{"compound": "YScRuPd", "space_group": "F-43m", "method": "r²SCAN", "unit cell volume [Å³]": 298.2, "number of formula units Z": 4, "volume per atom [Å³]": 18.64}
{"compound": "ZrAuZn₄", "space_group": "P6/mmm", "method": "HSE", "unit-cell volume (6 atoms) [Å³]": 97.98}
{"compound": "HgGa₃", "space_group": "Pm-3m", "method": "r²SCAN+rVV10", "unit cell volume (4 atoms) [Å³]": 76.88}
{"compound": "IrNi₂Cu₂Al₅", "space_group": "P4mm", "method": "r²SCAN", "conventional cell volume [Å³]": 125.4, "number of atoms in the cell": 10}
{"compound": "LaY2LuO6", "space_group": "Cm", "method": "MACE-MPA-0+D3(BJ) (machine-learned potential)", "cell volume V (20 atoms) [Å³]": 285.5}
{"compound": "Hf₂Ti₄NiSb", "space_group": "Pm", "method": "HSE12s", "volume of the unit cell [Å³]": 141.2, "number of formula units Z": 1}
{"compound": "Cd3Mg2S4Se", "space_group": "Imm2", "method": "r²SCAN", "unit-cell volume [Å³]": 397.8, "number of formula units Z": 2}
{"compound": "Au2Sb", "space_group": "P63/mmc", "method": "GGA-PBEsol", "volume of the conventional unit cell [Å³]": 127.5, "number of atoms in the cell": 6}
{"compound": "Ru₆AlSi₅", "space_group": "Immm", "method": "r²SCAN", "volume of the unit cell [Å³]": 298.3, "number of atoms in the cell": 24}
{"compound": "ZnTl₃AsSe₄", "space_group": "P1", "method": "GGA-PBEsol", "unit cell volume (9 atoms) [Å³]": 251.5, "volume per atom [Å³]": 27.95}
{"compound": "Nb₂Mo₅", "space_group": "C2/m", "method": "GGA-PBEsol", "volume of the conventional unit cell (Z = 2) [Å³]": 222.4}
{"compound": "LaPt₃Ga₂", "space_group": "P6/mmm", "method": "r²SCAN", "unit-cell volume (6 atoms) [Å³]": 109.8}
{"compound": "tricopper silicide", "space_group": "Pm-3m", "method": "r²SCAN", "cell volume [Å³]": 46.52, "number of atoms in the cell": 4}
{"compound": "TiTaSe₂Te₂", "space_group": "P-6m2", "method": "rev-vdW-DF2", "conventional cell volume [Å³]": 146.6, "number of formula units Z": 1, "volume per atom [Å³]": 24.43}
{"compound": "YMoSe3", "space_group": "C2/m", "method": "r²SCAN+rVV10", "volume of the conventional unit cell [Å³]": 434.0, "number of formula units Z": 4}
{"compound": "NiCo5Pd2", "space_group": "P3m1", "method": "EAM (force field)", "unit cell volume (Z = 1) [Å³]": 97.71, "volume per atom [Å³]": 12.21}
{"compound": "Bi₂PTe₃I₃", "space_group": "P31m", "method": "rev-vdW-DF2", "unit cell volume [Å³]": 324.3, "number of formula units Z": 1}
{"compound": "Ti₃MoAl₈", "space_group": "Amm2", "method": "GGA-PBEsol", "cell volume V [Å³]": 369.3, "number of formula units Z": 2}
{"compound": "CdMnSe₂", "space_group": "R-3m", "method": "GGA-PBEsol", "unit cell volume (hexagonal axes) [Å³]": 247.7, "number of formula units Z": 3}
{"compound": "Ba₂ZrTiO₆", "space_group": "P4/mmm", "method": "MACE-MPA-0 (machine-learned potential)", "cell volume V (10 atoms) [Å³]": 143.1, "volume per atom [Å³]": 14.31}
{"compound": "Zr₆Rh₂Pd", "space_group": "I4/mcm", "method": "r²SCAN", "cell volume [Å³]": 715.3, "number of formula units Z": 4}
{"compound": "BaClBr", "space_group": "P4/nmm", "method": "MACE-MPA-0 (machine-learned potential)", "conventional cell volume [Å³]": 204.1, "number of atoms in the cell": 6, "volume per atom [Å³]": 34.01}
{"compound": "WIr5", "space_group": "Cmmm", "method": "OFR2", "unit cell volume (12 atoms) [Å³]": 172.3}
{"compound": "germanium carbide", "space_group": "R-3m", "method": "PET-OMAD-S (machine-learned potential)", "unit cell volume (hexagonal axes) [Å³]": 146.4, "number of formula units Z": 6}
{"compound": "ZrS2", "space_group": "Fd-3m", "method": "GGA-PBEsol", "volume of the conventional unit cell [Å³]": 1092, "number of formula units Z": 16}
{"compound": "ZrTaSi", "space_group": "P-62m", "method": "SevenNet-l3i5 (machine-learned potential)", "cell volume V [Å³]": 162.5, "number of formula units Z": 3}
{"compound": "SrPdBN", "space_group": "P4/nmm", "method": "r²SCAN", "conventional cell volume (8 atoms) [Å³]": 118.5, "volume per atom [Å³]": 14.81}
{"compound": "AlInSb₂", "space_group": "Amm2", "method": "GGA-PBEsol", "unit cell volume [Å³]": 602.0, "number of formula units Z": 6}
{"compound": "Zr3NiPdAuAl3", "space_group": "P-6", "method": "r²SCAN", "unit cell volume [Å³]": 156.4, "number of atoms in the cell": 9}
{"compound": "WPd₃", "space_group": "Fmmm", "method": "r²SCAN", "volume of the unit cell [Å³]": 237.4, "number of formula units Z": 4, "volume per atom [Å³]": 14.84}
{"compound": "AgCu₅Sn₂", "space_group": "Pmm2", "method": "GGA-PBEsol", "cell volume V (8 atoms) [Å³]": 117.0}
{"compound": "RbCaCO3F", "space_group": "P-6m2", "method": "GGA-PBEsol", "unit cell volume (7 atoms) [Å³]": 103.8, "volume per atom [Å³]": 14.83}